At the GGA-PBE level, CoAgAs4 [P21/c] shows a shortest interatomic distance of 2.339 Å.